| Crystal | Symmetry | System | Method | Remark | Result |
|---|---|---|---|---|---|
| CaLaAgSe3 | P21/m | - | r²SCAN | - | E_f -1.7 eV atom⁻¹ |
| NiAl₃ | C2/m | +2% uniaxial strain along [100] | vdW-DF2 | doubtful: it relaxed to a cell whose proportions differ from the given one's by over 8% | min. optical phonon freq. at Γ (imag. as negative) 110.9 cm⁻¹ |
| (001)-oriented ThCr2Si2-type SrPd₂Sb₂ surface | - | terminated by Sb over 2 Pd | r²SCAN | - | work function φ 4.6 eV |
| Y₂Co₂Sn | Cmmm | - | r2SCAN + SOC | - | orbital magnetic moment of cobalt with spins along the a axis 0.070 μ_B; orbital magnetic moment of cobalt with spins along c 0.065 μ_B |
| Sc₅C | R3̄m | - | r2SCAN+rVV10 | the magnetic order is undecided | net spin moment 0.4 μB/atom |
| Ni2AuCu | P4mm | - | GGA-PBEsol | - | net spin moment 0.2 μB/atom |
| Pb₂AlTaO₆ | Fm3̄m | - | WC | - | calculated Eg (direct) 2.626 eV |
| IrAgZn₄ | C2/m | - | r²SCAN | - | interband imaginary permittivity ε″ at 3 eV 12; interband imaginary permittivity ε″ at 5 eV 8.5 |
| Pd3Bi2S2 | C2/m | - | r²SCAN | - | elastic constant C44 7.4 GPa; elastic constant C55 16.1 GPa; elastic constant C66 18.7 GPa; elastic constant C15 -1.6 GPa; elastic constant C25 0.0 GPa; elastic constant C35 -0.2 GPa |
| Sr2PtTiO6 | P21/c | - | r²SCAN | - | √⟨u²⟩ per Cartesian component for Sr at 0 K 0.041 Å; √⟨u²⟩ per Cartesian component for Pt at 0 K 0.024 Å; √⟨u²⟩ per Cartesian component for Ti at 0 K 0.038 Å; √⟨u²⟩ per Cartesian component for O at 0 K 0.058 Å |
| Rb₄PdSbCl₁₂ | P4/mmm | - | r2SCAN+rVV10 | - | total DOS at the Fermi energy calculated with SOC 0.23 per eV per atom |
| LiBeAs | P4/nmm | - | HSE06 + SOC | - | S_undoped(900 K) with DOS scattering -458 μV K⁻¹ |
| (0001)-oriented Sr₂Pt₃O₈ surface | R3̄m | terminated by Sr over 3 O | r²SCAN | - | direction-averaged surface stress (tensile positive) -0.1 N/m |
| monticellite (CaMgSiO₄) | Pnma | holes | HSE06 + SOC | - | largest ratio of power factor to scattering time at room temperature 14 ×10¹⁰ W/(m K² s); largest ratio of power factor to scattering time at 600 K 23 ×10¹⁰ W/(m K² s); largest ratio of power factor to scattering time at 900 K 26 ×10¹⁰ W/(m K² s) |
| Cu2RhBr6 | R-3 | - | GGA-PBEsol | - | D(E) averaged from about 0.2 eV below to about 0.2 eV above EF 0.792 states/eV per atom; spin polarization P close to the Fermi level -99.09 %; max. atomic spin moment ms 0.284 μ_B |
| YRu₂Ga₃ | Cmcm | - | r²SCAN | - | hyperbolic spectral bandwidth Δ(ħω) 0.00 eV; average imaginary part of the interband relative permittivity (800–2500 nm) 37 |